Calculated properties

| Compound | Space group | Method | Result |
|---|---|---|---|
| LiPdCu6 | I4/mmm | r²SCAN | ρ 8.62 g/cm^3; atomization energy per atom 3.72 eV/atom; density of states at the Fermi energy 0.287 per eV per atom |
| NiCoO(PO4) | C2/c | r²SCAN | ρ 4.69 g/cm^3; atomization energy per atom 5.12 eV/atom |
| La2PTe | R-3m | GGA-PBE | ρ 5.90 g/cm^3; ΔE vs. competing phases -78 meV per atom; atomization energy per atom 5.26 eV/atom; density of states at the Fermi energy 0.48 per eV per atom |
| Sc2Hf2O7 | Amm2 | r²SCAN | ρ 7.31 g/cm^3; ΔE vs. competing phases 100 meV per atom; atomization energy per atom 7.42 eV/atom |
| CuCr2F8 | P21/c | r2SCAN+U | ρ 3.81 g/cm^3; ΔE vs. competing phases 25 meV per atom |
| ZrTaC2 | P4/mmm | GGA-PBEsol | ρ 10.47 g/cm^3; average nearest-neighbor distance ⟨dNN⟩ 2.263 angstrom; mean bond length at the Zr site for 6-fold coordination 2.273 angstrom; mean bond length at the Ta site for 6-fold coordination 2.273 angstrom |
| Dy2OS2 | Pnma | r²SCAN | ρ 6.79 g/cm^3; ΔE vs. competing phases 12 meV per atom |
| SrZn2As2 | P-3m1 | r2SCAN+rVV10 | ρ 5.55 g/cm^3; ΔE vs. competing phases -91 meV per atom; atomization energy per atom 3.10 eV/atom |